Computed values

BaRhP (space group P2$_1$3) by r2SCAN → rms Fermi velocity 4.16 10⁵ m/s, a-axis plasma frequency 2.29 eV, intraband plasma frequency for b-axis polarisation 2.29 eV, plasma energy along the c direction 2.29 eV
PdAu$_4$In$_2$ (space group Cmmm) by r2SCAN → rms Fermi velocity 8.32 10⁵ m/s, a-axis plasma frequency 5.43 eV, intraband plasma frequency for b-axis polarisation 6.00 eV, plasma energy along the c direction 5.97 eV